DFT results

ordered Sc0.6In0.4N, (100) thin film, ~9 Å slab cut parallel to {211} of the cubic parent structure, with Al occupying the outermost Sc sites
functional: PBE
calculated smallest direct gap: 0.232 eV

HfTa4Si in P3m1
functional: r2SCAN
density: 14.62 g/cm³
cohesive energy: 7.19 eV/atom
states at Fermi level: 0.86 per eV per atom

AlB2-type MgB2 in P6/mmm
functional: r2SCAN
remark: without LO-TO splitting
highest zone-center phonon: 710 cm-1

Sr2EuI4Cl2 in C2/c
functional: PBE
magnetic moment: 0.78 μB/atom

SrCd4 in I4/mmm
functional: MACE-MPA-0 (machine-learned potential)
bulk modulus: 31 GPa

PdWO4 in Cmmm, two-dimensional (2D) nanosheet, layer count 2
functional: rev-vdW-DF2
cleavage energy: 0.34 J/m2

LiAsF6 (lithium hexafluoroarsenate) in R-3
functional: r2SCAN
static dielectric constant: 5.1

fluorite-type platinum dialuminide, under 1.5 GPa pressure
functional: PBEsol
remark: without LO-TO splitting
highest zone-center phonon: 304 cm-1

BaRuSbF in P4/nmm
functional: r2SCAN
bulk modulus: 65 GPa

Rb2PdICl5 in I4mm
functional: r2SCAN+rVV10
formation energy: -1.37 eV/atom

Bi2S3 (bismuth sulfide) in R-3m
functional: r2SCAN+rVV10
density: 6.52 g/cm³
energy above competing phases: 33 meV/atom
cohesive energy: 3.29 eV/atom
measured: Bi2S3 (Pnma): cohesive energy = 2.89 eV per atom (heats of formation); Bi2S3 (bismuthinite, Pnma): density = 6.81 g/cm³ (calculated from cell, X-ray)

LaPt2CdIn in I-4m2, element: La
functional: PBEsol, harmonic
lowest optical phonon at Γ (negative if imaginary) by PBEsol: 59 cm⁻¹
highest phonon at Γ without the LO shift by PBEsol: 165 cm⁻¹
lowest phonon among the waves that double the cell (negative if imaginary) by PBEsol: 24 cm⁻¹
most imaginary phonon (negative, or 0 if there is none) by PBEsol: 0 cm⁻¹
top of the phonon spectrum by PBEsol: 192 cm⁻¹
mean phonon frequency by PBEsol: 99 cm⁻¹

anti-CdI2-type silver oxide
functional: r2SCAN
resistivity from phonons at 300 K (along c): 36.89 μΩ cm
electron-phonon coupling constant λ: 0.485
electrons' mean free path at 300 K: 3.538 nm

PtSi2As2 in P21
functional: r2SCAN+rVV10
shear modulus: 84 GPa
Young's modulus: 206 GPa

KSi2P3 in C2/c
functional: r2SCAN+rVV10
formation energy: -0.44 eV/atom

AuTeBr7 in P-1
functional: r2SCAN+rVV10
volume: 32.8 Å³/atom

InCu2Sb in P-6m2
functional: PBEsol
lowest optical phonon at the zone centre (negative if imaginary): 111.7 cm⁻¹
resistivity from phonons at 300 K (in the basal plane): 6.240 μΩ cm
resistivity from phonons at 300 K (along c): 9.845 μΩ cm
electron-phonon coupling constant λ: 0.297
electrons' mean free path at 300 K: 16.68 nm

Fe4SiP3 in Pm
functional: r2SCAN
shear modulus: 137 GPa
Young's modulus: 327 GPa

MgZnO2 in R-3m
functional: PBE
electron effective mass: 0.26 m_e

double perovskite Ba2CdWO6
functional: PBE0@PBE
calculated band gap: 5.52 eV

BaCuAuO4 in C2/m
functional: r2SCAN
density: 6.61 g/cm³
energy above competing phases: 61 meV/atom
cohesive energy: 4.23 eV/atom

MgIn5 in P-3m1
functional: r2SCAN
density: 6.62 g/cm³
cohesive energy: 2.33 eV/atom
states at Fermi level: 0.36 per eV per atom

Be2GeSe4 in I-4
functional: r2SCAN+rVV10
magnetic moment: 0.00 μB/atom

HgAl2Te4 in I-4, temperature: 300
functional: PET-OMAD, anharmonic (SCPH), on a structure that the potential relaxed and DFT didn't
lowest static frequency in the superlattice at 300 K by SCPH in a learned potential: 23 cm⁻¹
static frequency of the softest mode that doubles the cell at 300 K by SCPH in a learned potential: 28 cm⁻¹
static frequency of the lowest optical mode at Γ, if it's polar, at 300 K by SCPH in a learned potential: 38 cm⁻¹
anharmonicity σ at 300 K by SCPH in a learned potential: 0.25
vibrational free energy at 300 K by SCPH in a learned potential: -49.5 meV per atom
temperature from which it is stable by SCPH in a learned potential: 0.0 K